Simulation summary

When ZrWO4 (P-1) is calculated with r2SCAN+rVV10, the net moment is 0.00 μB/formula unit.

We ran DFT-PBEsol on CuCoAl₂ (P4/mmm) and found that its total spin moment per formula unit is 0.26 μB.

We ran TASK on LiFeI₄ (I4̄) and found that its total spin moment is 0.00 μB per formula unit.

When Au₅Si₃ (P2/m) is calculated with DFT-r2SCAN, the magnetic moment is 0.00 μB per formula unit.

We ran HSEsol on InI (indium(I) iodide) (Cmcm) and found that its net magnetic moment is 0.00 μB/formula unit.

When Be4B2C (P-3m1) is calculated with DFT-r2SCAN, the net magnetic moment is 0.00 μB/formula unit.

We ran DFT-r2SCAN on SrCuZnF₇ (P2₁/m) and found that its net magnetic moment per f.u. is 0.00 μ_B.

We ran DFT-PBEsol on Fe2MnGa (Fm-3m) (remark: in its own antiferromagnetic order) and found that its total magnetic moment is 0.00 μB/formula unit.

We ran r2SCAN+D4 on BN (boron nitride) (Imm2) and found that its magnetic moment is 0.00 μB per formula unit.

When Ca₂MnN₂ (C2/m) is calculated with optB88-vdW, the magnetic moment is 0.00 μB/formula unit.

We ran DFT-r2SCAN on AuTl₂Sn₃ (Cm) and found that its net magnetic moment is 0.00 μB/formula unit.

We ran r2SCAN+rVV10 on PuSe₂I₂ (P1̄) and found that its total spin moment per formula unit is 0.00 μB.